Computed values

According to r2SCAN+rVV10, BaSrNiGa in R3m has a bulk elastic modulus of 19 GPa.
According to r²SCAN, CuRuO3F in P-1 has a bulk elastic modulus of 106 GPa.
At the r2SCAN+rVV10 level, Rb2Bi4Se7 in P21/m shows a bulk elastic modulus of 32 GPa.
According to r2SCAN+rVV10, AgSnGe2Te4 in P2/m has a bulk elastic modulus of 57 GPa.